compound, symmetry, functional, result
HgZnLaMg2, "Cmcm, orthorhombic", vdW-DF3-opt2, volume of the unit cell (Z = 4) 475.8 Å³; volume per atom 23.79 Å³
zinc telluride, -, DFT-PBEsol, volume of the unit cell (Z = 4) 223.0 Å³
YInTe, P4/nmm, r2SCAN+rVV10, volume of the unit cell (Z = 2) 167.0 Å³
ordered Zr1.5Ti0.5PSe2, "Pm, monoclinic", rVV10, volume of the unit cell 221.0 Å³; number of atoms in the cell 10